AlSiSr (P$\bar{6}$m2) by r²SCAN -> bulk resistivity at room temperature 55 μΩ·cm
InLuMg (P$\bar{6}$2m) by r²SCAN -> bulk resistivity at room temperature 23 μΩ·cm